DFT results

| crystal | symmetry | theory | volume of the conventional unit cell (hexagonal axes) [Å³] | number of formula units Z |
|---|---|---|---|---|
| NiAl2Te4 | R-3m | r2SCAN+rVV10 | 599.3 | 3 |